DFT results

formula; space group; theory; electron mass parallel to the a-axis [m₀]; conduction-band effective mass along b [m₀]; electron mass parallel to the c-axis [m₀]
KSrBi; #62; r²SCAN+rVV10; 0.14; 0.17; 0.20